At the r2SCAN+U level, Na₂NpGeO₆ in P4₂/m shows an energy above the convex hull of 0.0 meV per atom and a ρ of 5.44 g/cm3. According to hybrid DFT (HSE06), Sr₃VO₅ in I4/mcm has an E_form of -2.85 eV per atom. At the RPA@PBEsol level, CuFe2Si in Fm-3m (remark: doubtful: it includes the strain energy of another functional's geometry) shows an E_form of -0.03 eV per atom. At the hybrid DFT (HSE06) level, Pd₂RhO₄ in C2/m shows a maximum magnitude of the atomic-sphere moment μ(Rh) of 0.38 Bohr magnetons and a maximum magnitude of the atomic-sphere moment μ(O) of 0.23 Bohr magnetons. According to r2SCAN+U, LiV2F6 in P42/mnm (remark: metallic, and in good metals electrons carry most of the heat) has a bulk-to-shear modulus ratio of 2.30, a longitudinal sound velocity of 6.19 km/s, a transverse elastic wave velocity vt of 3.24 km/s, a mean sound speed of 3.63 km/s, a TD of 482 K and a minimum lattice thermal conductivity κ_min of 1.4 W/(m·K). According to r2SCAN with HSE06 band edges, HfO₂ with a crystalline Nb₃Cr metal gate (remark: a learned potential made the glass; doubtful) has a φBp of 4.092 eV. According to DFT (r2SCAN), YSc₄O in Cmcm has an interband part of Im ε(ω) at a photon energy of 3 eV of 8.3 and an interband part of Im ε(ω) at a photon energy of 5 eV of 5.7. At the hybrid DFT (HSE06) level, Cs₂YbCdBi₂ in P4̄m2 shows a calculated energy gap of 0.79 eV.